Simulation summary

Q: What does r²SCAN give for PtSiAs in Pbca, No. 61?
A: The average Bader volume of Pt is 21.2 Å^3, the average Bader volume of Si is 11.2 Å^3 and the average Bader volume of As is 19.2 Å^3.

Task: estimate the r2SCAN+rVV10 result for CaNa2I2Br2 in C2/m, No. 12.
Answer: theoretical min. direct gap (incl. SOC) 3.59 eV

Task: estimate the r²SCAN result for In4AuPd in P4/mmm, No. 123.
Answer: plasma energy 7.42 eV, root-mean-square Fermi velocity 12.2 ×10⁵ m/s, ρ·λ 11.2 ×10⁻¹⁶ Ω m², minimum plasma frequency 7.12 eV, ω_p,max 7.56 eV and product of resistivity and electron mean free path along the most favourable axis 10.7 ×10⁻¹⁶ Ω m²

Task: estimate the r²SCAN result for the Sn4Pt2Rh(10-11) surface in R-3m, No. 166 (slab thickness = 3.6 Å) (remark: doubtful: the k-mesh, or the interpolation on it, may be too coarse).
Answer: E_vac − E_F 4.45 eV